{"compound": "alpha-aluminium", "method": "r²SCAN", "unit-cell volume [Å³]": 63.72, "number of atoms in the cell": 4, "volume per atom [Å³]": 15.93}
{"compound": "Heusler MgNi2In", "space_group": "Fm-3m", "method": "GGA-PBEsol", "unit-cell volume (Z = 4) [Å³]": 226.8}
{"compound": "Ca16SmCu31O64", "space_group": "P-1", "method": "r²SCAN", "unit-cell volume [Å³]": 1241, "number of formula units Z": 1}
{"compound": "Ba2AlO3Br", "space_group": "P4/nmm", "method": "r²SCAN", "unit-cell volume (14 atoms) [Å³]": 259.3, "volume per atom [Å³]": 18.52}
{"compound": "HfV2SSe5", "space_group": "P3m1", "method": "r2SCAN+D3(BJ)", "unit-cell volume [Å³]": 192.1, "number of atoms in the cell": 9}
{"compound": "Zn2PAt", "space_group": "I-42d", "method": "PET-MAD-S 1.6 (machine-learned potential)", "unit-cell volume [Å³]": 425.5, "number of atoms in the cell": 16}
{"compound": "ordered Sc0.8Al0.2N", "space_group": "Immm", "method": "WC", "unit-cell volume [Å³]": 214.4, "number of atoms in the cell": 20}
{"compound": "Mg3SnGe2S6", "space_group": "P-3m1", "method": "HSE06+D3", "unit-cell volume [Å³]": 223.2, "number of formula units Z": 1}
{"compound": "Ta7W", "space_group": "Cmmm", "method": "SevenNet-l3i5 (machine-learned potential)", "unit-cell volume (16 atoms) [Å³]": 289.4}
{"compound": "La2Fe2O3S2", "space_group": "I4/mmm", "method": "r²SCAN", "unit-cell volume [Å³]": 292.2, "number of formula units Z": 2}
{"compound": "Hg5Zr11N7", "space_group": "R3m", "method": "r²SCAN", "unit-cell volume (hexagonal axes, Z = 3) [Å³]": 1112}
{"compound": "Hf5Mn4Ru", "space_group": "P4/mmm", "method": "HISS", "remark": "doubtful: it relaxed to a cell whose proportions differ from the given one's by over 8%", "unit-cell volume [Å³]": 180.1, "number of formula units Z": 1}